Calculated properties

## Mg2CdZnO4 (Cm, monoclinic)
BLYP+D3 results
volume of the unit cell: 216.9 Å³
number of formula units Z: 2

## KBaSnTaO6 (F-43m)
HSE06 hybrid DFT results
cell volume V (40 atoms): 534.0 Å³
volume per atom: 13.35 Å³

## BaAl (Pm-3m, cubic)
SCAN results
unit cell volume (2 atoms): 71.61 Å³
volume per atom: 35.81 Å³

## LaPt5Sb (R-3, rhombohedral)
r2SCAN meta-GGA results
unit cell volume (hexagonal axes, 42 atoms): 790.9 Å³

## Ti5CuNi2 (I4/mmm, tetragonal)
MACE-MPA-0 (machine-learned potential) results
unit cell volume (Z = 2): 230.0 Å³

## BiSbS3 (R3m, rhombohedral)
PBE+D3(BJ) results
unit-cell volume (hexagonal axes): 368.6 Å³
number of formula units Z: 3

## HfNbZn6 (P4/mmm)
PET-OMat-S (machine-learned potential) results
conventional cell volume (Z = 1): 127.3 Å³

## TaNb2Si2 (P4/mbm, tetragonal)
r2SCAN meta-GGA results
unit cell volume (Z = 2): 157.6 Å³

## TaPd (Pm-3m, cubic)
SCAN results
volume of the conventional unit cell: 32.55 Å³
number of formula units Z: 1
volume per atom: 16.28 Å³

## LaLuAl2O6 (R3, rhombohedral)
CHGNet 0.3.0 (machine-learned potential) results
cell volume (hexagonal axes, 30 atoms): 322.9 Å³
volume per atom: 10.76 Å³

## La2Zn (I4/mmm, tetragonal)
DFT (PBEsol) results
conventional cell volume: 166.8 Å³
number of atoms in the cell: 6

## TiMoCo2 (Fm-3m, cubic)
PET-OMat-S (machine-learned potential) results
unit cell volume (Z = 4): 215.6 Å³

## Cu2ZrCl6 (C2, monoclinic)
r2SCAN meta-GGA results
volume of the conventional unit cell (18 atoms): 431.8 Å³

## Cs3Sc3Ti2S10 (Cm, monoclinic)
rev-vdW-DF2 results
conventional cell volume (Z = 2): 945.4 Å³

## Ti2IrSi2 (Immm, orthorhombic)
PET-OMat-S (machine-learned potential) results
unit cell volume (Z = 2): 149.4 Å³

## MgZnF4 (I4_1/a, tetragonal)
r2SCAN+rVV10 results
unit cell volume: 254.6 Å³
number of formula units Z: 4

## Hf6RuRh (I4/mmm, tetragonal)
PET-OMat-S (machine-learned potential) results
conventional cell volume (Z = 2): 314.0 Å³
volume per atom: 19.63 Å³

## Cu2BiAlOSe3 (P1, triclinic)
optB88-vdW+U results
unit cell volume: 169.5 Å³
number of atoms in the cell: 8

## CeNiSi2 (Cmcm)
SevenNet-0 (machine-learned potential) results
conventional cell volume: 271.4 Å³
number of formula units Z: 4
volume per atom: 16.96 Å³

## antifluorite Rb2Se (Fm-3m)
r2SCAN meta-GGA results
unit cell volume: 522.1 Å³
number of atoms in the cell: 12
volume per atom: 43.51 Å³

## Hf4InGeN2 (P-6m2, hexagonal)
r2SCAN meta-GGA results
unit cell volume: 127.6 Å³
number of formula units Z: 1
volume per atom: 15.96 Å³

## Ni2Ir2Be3B (Cmmm, orthorhombic)
DFT (PBE) results
volume of the unit cell: 156.6 Å³
number of atoms in the cell: 16

## Si6GeC5 (P31m, trigonal)
DFT (PBEsol) results
unit cell volume (Z = 1): 140.7 Å³
volume per atom: 11.72 Å³

## SrMgTe2 (P3m1)
r2SCAN+rVV10 results
unit cell volume (Z = 1): 144.1 Å³